- Hf0.5Np0.5N (Fm-3m, #225), random substitutional alloy: r²SCAN average magnitude of the local Np spin moment (atomic spheres) 2.79 Bohr magnetons, average magnitude of the local N spin moment (atomic spheres) 0.06 Bohr magnetons
- Co2FeAl0.75Si0.25 (Fm-3m, #225), random substitutional alloy: r²SCAN average magnitude of the local Co spin moment (atomic spheres) 1.36 Bohr magnetons, average magnitude of the local Fe spin moment (atomic spheres) 2.98 Bohr magnetons, average magnitude of the local Al spin moment (atomic spheres) 0.08 Bohr magnetons
- Zr0.625Mn0.375O2 (P21/c, #14), random substitutional alloy: r²SCAN (remark: The cell didn't keep the structure that is given, since its atoms lie 0.29 Å (rms) from their sites, so its values are those of a distorted form) average magnitude of the local Mn spin moment (atomic spheres) 2.47 Bohr magnetons
- Mn3.75Zr1.25Si3 (P63/mcm, #193), random substitutional alloy: r²SCAN average magnitude of the local Mn spin moment (atomic spheres) 3.11 Bohr magnetons, average magnitude of the local Zr spin moment (atomic spheres) 0.15 Bohr magnetons, average magnitude of the local Si spin moment (atomic spheres) 0.12 Bohr magnetons